DFT results

| Crystal | Symmetry | Functional | Mean interatomic distance between tin and its 4 nearest neighbouring atoms [angstrom] |
|---|---|---|---|
| SnPb2TeO4Br2 | Amm2 | HSE06 | 2.254 |